DFT results

Q: What does r²SCAN give for Ti₆Si₂S in P6̄2m?
A: The density of states at the Fermi level is 0.65 per eV per atom.

Task: estimate the r2SCAN+rVV10 result for amorphous La59Hf41 oxynitride with 28% N (remark: a learned potential made the glass).
Answer: density 7.539 g cm⁻³, Young's modulus 102.460 GPa, average number of nearest neighbors per cation 6.129, mean bond distance 2.348 Å and ΔE_form -3.108 eV atom⁻¹